Simulation summary

Q: What does r²SCAN give for monoclinic CaP₃ in C2/m, No. 12?
A: The volume of the unit cell is 328.3 Å³ and the number of formula units Z is 4.

Q: What does GGA-PBE give for cubic AgCuNiSn in F4̄3m, No. 216?
A: The unit cell volume is 251.7 Å³, the number of atoms in the cell is 16 and the volume per atom is 15.73 Å³.

Q: What does LDA give for Nb5Ni in P4/mmm?
A: The unit cell volume (Z = 1) is 95.98 Å³.

Q: What does MACE-MPA-0 (machine-learned potential) give for monoclinic MgGeSn₂N₄ in C2, No. 5?
A: The unit-cell volume (Z = 4) is 486.3 Å³.